According to r²SCAN, the Ba(3d) photoemission peak of Ru2ZrBa3O9 (P6_3/mmc, No. 194) (reference: barium, in space group 229) has a binding energy with respect to E_F of 779.34 eV, a core-level ΔE_b of -1.16 eV, an initial-state BE shift of -2.55 eV and a core-hole screening contribution to the binding energy shift of 1.39 eV.
According to r²SCAN, a randomly mixed alloy of GaP1−xAsx (x = 0.891) (F-43m, No. 216) has a ⟨d_NN(Ga–P)⟩ of 2.38 Å and a ⟨d_NN(Ga–As)⟩ of 2.45 Å.
According to AM05, AgLi8 (I4/mmm, No. 139) has a formation energy of -0.04 eV/atom.
At the r²SCAN level, NiFeP (P-62m, No. 189) shows a formation energy of -0.38 eV/atom.
At the r2SCAN+rVV10 shifted to the HSE06 gap level, AgNaK2Cl4 (Imma, No. 74) shows a long-wavelength refractive index of 1.66, an ε_∞ of 2.77, a RI at 589 nm of 1.69, a zero-frequency electronic birefringence Δn(0) of 0.012, a birefringence Δn at 589 nm of 0.014 and a V_d of 45.
According to r²SCAN, Hf2ON2 (I4/mmm, No. 139) has a band gap pressure coefficient of 4.9 meV/GPa, a computed change in band gap per unit volumetric strain of -0.82 eV, a computed V(∂E_g^dir/∂V) of -0.94 eV and a K of 167 GPa.
At the HSE06 with spin–orbit coupling level, p-type transport in TiHfBa2O6 (P4mm, No. 99) shows an absolute Seebeck coefficient S(T = 300 K) at doping level N = 1e+18 cm⁻³ of 639 μV K⁻¹, an absolute Seebeck coefficient S(T = 300 K) at doping level N = 1e+19 cm⁻³ of 442 μV K⁻¹, an absolute Seebeck coefficient S(T = 300 K) at doping level N = 1e+20 cm⁻³ of 248 μV K⁻¹ and an absolute Seebeck coefficient S(T = 300 K) at doping level N = 1e+21 cm⁻³ of 75 μV K⁻¹.
According to r2SCAN+rVV10, Tl2CsBr2Cl (I4/mmm, No. 139) has an effective mass of electrons in the (001) plane of 0.37 m0 and an electron effective mass along c of 12 m0.
According to a learned potential, at 300 K with vibrations, on a structure that the potential relaxed and DFT didn't, Ga9Rh2Sc3 (Immm, No. 71) has a vibrationally corrected equilibrium volume at 300 K (machine learning interatomic potential) of 16.55 Å³ per atom.
According to HSE, the (01-1) facet of Gd3La5O12 (P1, No. 1) (LaO termination above O, from the bulk band edges) has a surface electron affinity (EA) of 0.05 eV.
At the GGA-PBEsol level, CuAuPtHf (I-4m2, No. 119) shows a formation energy of -0.58 eV/atom.
At the HSE level, Nb2CaO4 (Pbcn, No. 60) shows a computed bandgap energy of 2.20 eV.